1. CrB-type YSi [Cmcm]: DFT (r2SCAN) λ_dip (reflectance) 710 nm, reflectance R(λ_dip) 40 %
2. triclinic CuAg7F12 [P-1]: r2SCAN+U energy above the hull (EAH) 26 meV per atom, calculated density 6.15 g/cc
3. trigonal Ga2Zn2CaBa [P-3m1]: OFR2 formation energy per atom -0.4 eV/atom
4. tetragonal MnZnMg14O16 [P4/mmm]: r2SCAN+U magnitude of the Mn quadrupole coupling constant 15.1 MHz, frequency of the uppermost Mn NQR line 4.52 MHz
5. monoclinic ZrSrSi2O7 [P2_1/c], temperature: 600 K: DFT (r2SCAN) phononic part of the thermal conductivity 1.9 W/(m K), κL (isotopically pure) 1.9 W/(m K), lattice thermal conductivity at a grain size of 100 nm 1.7 W/(m K), thermal diffusivity of the lattice 0.71 mm²/s, volumetric specific heat at constant volume 2.73 MJ/(m³ K), heat-capacity-weighted phonon–phonon linewidth in per cent of frequency 3.9
6. AuSiP [R3m], holes: r2SCAN with spin–orbit coupling (remark: The undoped crystal's own electrons and holes change the coefficient by 10 μV/K or more up to 10¹⁹ per cm³ at 900 K, and the second set's often at heavier doping and lower temperature too. Those values hang on the gap, and on giving electrons and holes the same relaxation time. r2SCAN usually makes a gap too narrow. HSE06 gives these bands a gap of 1.34 eV) thermopower at 900 K for a doping level of 1e+18 cm⁻³ 308 μV/K, thermopower at 900 K for a doping level of 1e+19 cm⁻³ 628 μV/K, thermopower at 900 K for a doping level of 1e+20 cm⁻³ 440 μV/K, thermopower at 900 K for a doping level of 1e+21 cm⁻³ 242 μV/K
7. orthorhombic SnAuAg4 [Amm2], 119Sn nuclear gamma resonance (NGR) spectrum: DFT (r2SCAN) isomer shift (IS) at the Sn site relative to CaSnO3 or SnO2 2.24 mm/s, quadrupole splitting (QS) at the Sn site -0.44 mm/s, electric field gradient (EFG) Vzz at tin nuclei 5.21 ×10²¹ V/m², Sn-site field-gradient asymmetry parameter 0.40
8. tetragonal Al3Ni2Cr [P4/mmm], biaxially strained by -1% in the (001) plane: DFT (r2SCAN) (remark: not the ground state) magnetization M 0.0 μB/atom
9. monoclinic HfLi2RbCsSe4 [P2]: DFT (PBEsol) aggregate compressional wave velocity VP 2.603 km s⁻¹, speed of sound (shear waves, polycrystal) 1.511 km s⁻¹, Debye temperature ΘD from the average sound velocity 160.9 K
10. TbRhGe2 [Immm]: DFT (r2SCAN) mean atoms-in-molecules (AIM) charge on Tb 1.62 e, mean atoms-in-molecules (AIM) charge on Rh -1.01 e, mean atoms-in-molecules (AIM) charge on Ge -0.30 e
11. orthorhombic Pt3ZrSc2 [Cmmm]: DFT (r2SCAN) λ_dip (reflectance) 440 nm, reflectance R(λ_dip) 16 %
12. orthorhombic Sm2Li2Ge3 [Cmcm]: DFT (r2SCAN) N(EF) 0.18 per eV per atom
13. trigonal calcium bromide chloride [P3m1]: r2SCAN+rVV10 average volume per atom 30 Å^3/atom
14. rhombohedral NbBi2SrO6 [R3]: SevenNet-0 (machine-learned potential) (remark: doubtful: it relaxed to a cell whose proportions differ from the given one's by over 8%) G_Hill 16.36 GPa, Hill-averaged Young's modulus 45.49 GPa, C11 105.8 GPa, C12 82.80 GPa, C13 48.06 GPa, C33 78.14 GPa
15. rhombohedral elemental bismuth [R-3m]: DFT (r2SCAN) unit-cell edge length a 4.535 Å, cell parameter along the c axis 12.39 Å [measured: a = 4.546, c = 11.862 Å (rhombohedral, 298 K)]
16. cubic AuIrTi6 [Pm-3]: DFT (r2SCAN) number of electrons in occupied 3d states per Ti atom 3.0, occupied Ti 3d band centre relative to EF -1.38 eV, number of electrons in occupied 5d states per Ir atom 7.9, occupied Ir 5d band centre relative to EF -3.16 eV, number of electrons in occupied 5d states per Au atom 9.4, occupied Au 5d band centre relative to EF -5.71 eV